DFT-HSE06 gives GaLu3N in Pm-3m an electronic density of states near the Fermi level (within about 0.2 eV) of 0.305 states/eV per atom.
r2SCAN+U predicts that Li4CoFe3P4O16 in Pm has an electron density-of-states effective mass of 12 mₑ, an effective density of states for electrons at T = 300 K of 1.1e+21 cm⁻³, a spacing of the two lowest conduction bands in the spin channel of the CBM of 0.56 eV, a ΔE from CBM to opposite-spin CBM of 0.86 eV, a valence-band density-of-states effective mass of 16 mₑ and a Nv at 300 K of 1.5e+21 cm⁻³.
DFT-r2SCAN gives Ru2BaXe5F22 in Fmmm an energy above the ground-state hull of 0.0 meV/atom, a crystal binding energy relative to isolated atoms of 2.69 eV per atom, a ρ of 4.12 g/cm^3 and a ΔHf (incl. SOC) of -1.564 eV per atom.
DFT-r2SCAN predicts that InCo5 in Cmmm has an average Bader volume of Co of 12.0 Å³ and an average Bader volume of In of 15.4 Å³.
DFT-r2SCAN gives the (001) facet of tetragonal Y2Ge2O7 (terminated by half a plane of Y2Ge2O2 over O) a surface energy γ of 1.18 J m⁻².
r2SCAN+U gives OsFe2BiO8 in Cmmm a total magnetic moment per atom of 0.00 μ_B/atom.
DFT-r2SCAN predicts that Zn3La4 in R-3m has an average Bader volume of La of 28.8 Å³ and an average Bader volume of Zn of 29.1 Å³.
HSE06 + SOC predicts that negative charge carriers (e⁻) in Cd2TeSe in I-42d has a Seebeck coefficient S at T = 600 K and doping concentration 1e+18 cm⁻³ of -298 μV/K and a Seebeck coefficient S at T = 600 K and doping concentration 1e+19 cm⁻³ of -128 μV/K.
DFT-HSE06 predicts that VCrMg14O16 in Pmmm has a largest sphere-integrated Cr moment magnitude of 3.16 Bohr magnetons and a largest sphere-integrated V moment magnitude of 2.14 Bohr magnetons.
r2SCAN+rVV10 predicts that CuGaCOCl4 in P-1 has an energy above the ground-state hull of 75 meV/atom, a crystal binding energy relative to isolated atoms of 3.92 eV per atom and a ρ of 2.77 g/cm^3.
r2SCAN+rVV10 gives ML α-In2Se3 (octahedral indium down) on a lead(110) electrode an unrelaxed work of adhesion of 0.541 J m⁻², a vertical distance between the monolayer and the surface of 2.742 Å, a WF of the contact of 3.807 eV and a ΔE_vac on adding the sheet of 0.037 eV.
Boltzmann equation in r2SCAN+rVV10, with Cs's mass set to 39.1 gives Sn2NaCsSb2 in P3m1 (temperature: 300, mass of: Cs, mass: 39.1) a r2SCAN Boltzmann-transport lattice thermal conductivity κ_lat at 300 K, averaged over x, y and z, with the mass of one element artificially changed of 1.18 W/m-K, a r2SCAN Boltzmann-transport lattice thermal conductivity κl along the best-conducting direction at 300 K after mass substitution on one element of 1.38 W/m-K, a smallest principal component of the lattice thermal conductivity tensor at 300 K from the Boltzmann transport equation with r²SCAN and a modified mass for one element of 0.79 W/m-K, a κL,max/κL,min at 300 K (r²SCAN, BTE, mass of one element modified) of 1.74, a r2SCAN BTE isotope-pure κph at T = 300 K, averaged over directions, with one element assigned a different mass of 1.19 W/m-K and a mean relative phonon linewidth at 300 K (BTE, r2SCAN, one element's mass changed) of 4.36 %.